Nb<sub>2</sub>RuCo<sub>3</sub> [R-3m] by SevenNet-l3i5 (machine-learned potential) -> unit cell volume (hexagonal axes, 18 atoms) 243.3 Å³
Ca<sub>2</sub>CuO<sub>3</sub> [Immm] by WC -> unit cell volume (12 atoms) 147.5 Å³, volume per atom 12.29 Å³
NbCuAl [I4mm] by MACE-MPA-0 (machine-learned potential) -> unit cell volume 87.72 Å³, number of formula units Z 2, volume per atom 14.62 Å³
rocksalt InN by RPBE -> unit cell volume (8 atoms) 106.0 Å³